First-principles data

CaPdPtAl5 in Imm2, no. 44
functional: r2SCAN
states at the Fermi level: 0.28 per eV per atom

ordered Mg0.5Hg0.5S in P3m1, no. 156
functional: r2SCAN
compliances at 0 K (S11 + S12): 10.5 1/TPa
compliances at 0 K (S13): -4.63 1/TPa
compliances at 0 K (S33): 14.8 1/TPa

Sc4Ru7Si6 in Im-3m
functional: r2SCAN
bulk modulus: 183 GPa

SrYBi2 in R-3m
functional: r2SCAN+rVV10
absorption of a small sphere in water (400 to 700 nm): 20 μm²/μm³
absorption of a small sphere in water (700 to 1350 nm): 11 μm²/μm³

V2TiSiC4 in P3m1, no. 156, under uniaxial strain of +2.25% in the [0001] direction
functional: r2SCAN
lowest optical phonon at the zone centre (negative if imaginary): 98.96 cm⁻¹

PaTe5 in Cmcm, no. 63, (021) slab
functional: r2SCAN+rVV10
surface energy: 0.23 J/m²

LaGa in Pm-3m, no. 221
functional: vdW-DF3-opt2
formation energy: -0.59 eV per atom

amorphous Al76B18Si6 oxide
functional: r2SCAN+rVV10
remark: a learned potential made the glass
density: 3.00 g/cm³

Nb5ZnB2 in I4/mcm, no. 140
functional: r2SCAN
interband ε2 (0.5 eV): 79
interband ε2 (0.75 eV): 52
interband ε2 (1 eV): 34
interband ε2 (1.25 eV): 32
interband ε2 (1.5 eV): 29
interband ε2 (2 eV): 23

NaGaSi2O6 clinopyroxene
functional: r2SCAN
vibrational free energy (50 K): 89 meV/atom
vibrational free energy (100 K): 88 meV/atom
vibrational free energy (200 K): 82 meV/atom
vibrational free energy (298 K): 69 meV/atom
vibrational free energy (600 K): 0.0 meV/atom
vibrational free energy (1000 K): -144 meV/atom

TaB4 in P63/mmc, no. 194
functional: SevenNet-l3i5 (machine-learned potential)
lowest optical phonon at the zone centre (negative if imaginary): 70.41 cm⁻¹

AlN in P42/mnm, no. 136, Al self-interstitial
functional: r2SCAN with HSE06 band edges
emission width at 300 K (hole capture at charge +2): 0.79 eV

Fe2Rh5Pd in I4/mmm, no. 139
functional: r2SCAN
bulk modulus: 236 GPa

RbBa2SbO in P4/mmm, no. 123
functional: r2SCAN
volume: 32.1 Å³ per atom

GdB2C2 in P4/mbm, no. 127
functional: r2SCAN
shear modulus: 131 GPa
Young's modulus: 316 GPa

BeInAlS4 in I-4, no. 82
functional: r2SCAN
field gradient Vzz (Be): -0.016 ×10²¹ V/m²
field gradient's asymmetry (Be): 0.00
quadrupole coupling size (Be): 0.020 MHz
highest NQR line (Be): 0.010 MHz
field gradient Vzz (In): 3.76 ×10²¹ V/m²
field gradient's asymmetry (In): 0.00